First-principles data

crystal & space group & functional & remark & result \\
\hline
monoclinic In3AsTe3 & Cm & r²SCAN + SOC & The undoped crystal's own electrons and holes change the coefficient by 10 μV/K or more up to 10¹⁸ per cm³ at 300 K, up to 10¹⁹ at 600 K and up to 10²⁰ at 900 K, and the second set's often at heavier doping and lower temperature too. Those values, of which some even have their sign reversed, hang on the gap, and on giving electrons and holes the same relaxation time. r2SCAN usually makes a gap too narrow. HSE06 gives these bands a gap of 0.37 eV & intrinsic σ/τ at 300 K 0.17 ×10¹⁸ per Ω m s; intrinsic σ/τ at 600 K 0.99 ×10¹⁸ per Ω m s; intrinsic σ/τ at 900 K 2.3 ×10¹⁸ per Ω m s \\
orthorhombic Sr2Si & Pnma & r²SCAN + SOC & The undoped crystal's own electrons and holes change the coefficient by 10 μV/K or more up to 10¹⁸ per cm³ at 600 K and up to 10¹⁹ at 900 K, and the second set's often at heavier doping and lower temperature too. Those values, of which some even have their sign reversed, hang on the gap, and on giving electrons and holes the same relaxation time. r2SCAN usually makes a gap too narrow & intrinsic σ/τ at 600 K 0.014 ×10¹⁸ per Ω m s; intrinsic σ/τ at 900 K 0.20 ×10¹⁸ per Ω m s \\